First-principles data

- monoclinic Al2O7Si2 (space group #12): DD-RSH-CAM computed DD-RSH-CAM minimum direct gap minus fundamental gap 0.00 eV